First-principles data

Calculations on Sn3SSe2 [I4/mmm] with GGA-PBEsol yield a conventional cell volume (Z = 2) of 305.8 Å³ and a volume per atom of 25.48 Å³. Calculations on IrRuMoO6 [P3m1, no. 156] with HSE12s yield a conventional cell volume (9 atoms) of 84.37 Å³.